First-principles data

La<sub>3</sub>ScIn<sub>4</sub> (space group P4/mmm) by DFT-r2SCAN → plasma energy ħω_p 2.87 eV, rms electron group velocity at E<sub>F</sub> 3.97 ×10⁵ m/s, electrical resistivity times electron MFP 29.2 ×10⁻¹⁶ Ω m², minimum plasma frequency 1.89 eV, plasma frequency along the direction where it is highest 3.25 eV, resistivity–mean free path product along the best axis 22.7 ×10⁻¹⁶ Ω m²